crystal & space group & functional & cell volume V (8 atoms) [Å³] \\
\hline
CSi$_{7}$ & Pm & GFN1-xTB (tight binding) & 151.4 \\